Calculated properties

| crystal | space group | case | theory | result |
|---|---|---|---|---|
| MgCdSn2P4 | I-4 | (110) surface, ending in MgSnP2 over CdSnP2 and, on the other side, ending in CdSnP2 over MgSnP2 | r²SCAN+rVV10 | average surface formation energy 0.87 J/m²; unoccupied surface-state depth (Ec − Ess) 0.24 eV; mean direction-averaged surface stress (tensile positive) 0.5 N/m |
| C4H6N8O8 | P21 | - | HSE | computed minimum vertical gap between the valence and conduction bands 5.32 eV; computed energy gap including spin-orbit interaction 5.31 eV |
| monoclinic Fe(SO₄)₂ | C2/m | (11-2) surface, outermost layer O, subsurface O (out of SO), S (out of SO), O, O, O, O (out of SO), Fe, S (out of SO) and O | r²SCAN+rVV10 | surface energy per unit area 0.37 J/m² |
| trigonal CsUTaS₆ | P312 | - | r²SCAN+rVV10 | avg. Bader vol. (Cs) 39.3 Å^3; avg. Bader vol. (U) 17.3 Å^3; avg. Bader vol. (Ta) 11.9 Å^3; avg. Bader vol. (S) 32.0 Å^3 |
| orthorhombic Sr₂Zn₂Sn₃ | Cmcm | - | r²SCAN | formation enthalpy -0.47 eV per atom |
| BaCu8As4 | I4/m | - | GGA-PBEsol | ρ (I ∥ a) at 300 K 55 micro-ohm cm; ρ (I ∥ c) at 300 K 19 micro-ohm cm |
| Y4Co3Ga16 | P4/mmm | - | r²SCAN | Eliashberg coupling constant λ 0.16; proportion of the total e-ph coupling strength λ carried by the three lowest-lying branches 8 %; Tc 0.00 K; Tc^aniso 0.00 K; γ (with electron-phonon mass enhancement) 9.4 mJ/(K² mol of formula units); DOS at EF summed over both spin channels 0.15 per eV per atom |
| Ce2AgAuGe2 | P3m1 | - | GGA-PBEsol | spin polarization ratio near the Fermi energy 91.53 %; largest atomic spin magnetic moment 0.823 μ_B |
| cubic Ta₃Al₂C(100) on α-Ti₂Se(100) | - | - | r²SCAN+rVV10 | work per unit area to separate the interface into two free surfaces 3.69 J/m²; shortest nearest-neighbour distance across the interface 2.05 Å; ΔΦ (Ta₃Al₂C relative to Ti₂Se) 0.22 eV |
| trigonal TlNiRhCl₆ | P312 | - | r²SCAN+U+rVV10 | cell volume per atom 25.6 Å^3/atom |
| orthorhombic LiAu₅ | Cmmm | - | r²SCAN | Fermi-level DOS projected onto Au 5d orbitals (per eV per Au atom) 0.084 |
| cubic zirconium(III) nitride | - | under biaxial strain of -3% in the (111) plane | r²SCAN+D3(BJ) | basal-plane ρλ 6.943 10⁻¹⁶ Ω m²; ρ × λ parallel to the c axis 6.890 10⁻¹⁶ Ω m²; E(ε) − E(0) 31.58 meV/atom; average in-plane normal stress (+ tensile, − compressive) -14.95 GPa |
| CsSrAsS4 | P21/m | - | r²SCAN+rVV10 | number of electrons in occupied 5p states per Cs atom 6.0; occupied Cs 5p band centre relative to the VBM -7.25 eV; number of electrons in occupied 4s states per As atom 1.4; occupied As 4s band centre relative to the VBM -12.67 eV; number of electrons in occupied 4p states per As atom 2.8; number of electrons in occupied 3p states per S atom 4.9 |
| hexagonal La₃CSb | P6₃/mmc | - | r²SCAN+rVV10 | bulk modulus B0 49 GPa |
| rhombohedral Sr₆PdPt | R-3 | - | r²SCAN | absorption cross section per particle volume (C_abs/V) for a small sphere immersed in water, 400 to 700 nm 55 μm²/μm³; absorption cross section per particle volume (C_abs/V) for a small sphere immersed in water, 700 to 1350 nm 7.6 μm²/μm³ |
| monoclinic LuCuW₂O₈ | P2/c | - | r²SCAN shifted to the HSE06 gap | computed optical absorption onset relative to Eg 0.23 eV; photon energy hν at the 10 per micron onset of direct absorption 2.47 eV; α_direct at λ = 589 nm 0.00 per μm; photovoltaic efficiency limit of a 0.5 μm film from direct optical transitions 14.7 % |
| triclinic Cd₂Zn₄SeS₅ | P1 | uniaxially strained by +1% along [001] | PBEsol+D3 | computed minimum vertical band gap 1.742 eV |
| cubic Cr₃Cu | Pm-3n | - | PBEsol+DMFT | maximum PM-phase persistent d-shell moment 0.338 μ_B; max. d-shell μ_inst 2.035 μ_B; mass enhancement factor 1.357 |
| BaLuO6Br | P312 | - | HSE03 | computed VBM–CBM gap 2.70 eV |
| rhombohedral Sr₆CaHf(BO₃)₆ | R-3 | substitutional N impurity at the O site (NO), site (0.04, 0.16, 0.38), multiplicity 18, Wyckoff letter f | r²SCAN with HSE06 band edges | emission FWHM at 300 K for electron capture in charge state 0 0.79 eV |
| monoclinic K₂ThSeS₂ | C2/m | - | r²SCAN+rVV10 | K a-axis RMS displacement at 298 K 0.155 Å; rms vibrational amplitude of K in the b direction at 298 K 0.139 Å; rms thermal displacement of K atoms parallel to c at 298 K 0.147 Å; Th a-axis RMS displacement at 298 K 0.086 Å; rms vibrational amplitude of Th in the b direction at 298 K 0.087 Å; rms thermal displacement of Th atoms parallel to c at 298 K 0.100 Å |
| cubic Ni₂PtSe₄ | Fd-3m | - | r²SCAN | reflectance at 450 nm 50 %; reflectance at 550 nm 57 %; reflectance at 633 nm 60 %; reflectance at 650 nm 60 % |
| cubic Tm₂CdS₄ | Fd-3m | at 600 kelvin | r²SCAN | median mean free path of heat-carrying phonons 76 nm; median speed of heat-carrying phonons 2.1 km s⁻¹; median phonon lifetime (heat-carrying modes) 34 ps |
| tetragonal LaNiSiN | P4/nmm | - | r²SCAN+rVV10 | electronic density of states near the Fermi level (within about 0.4 eV) 0.432 states/eV per atom |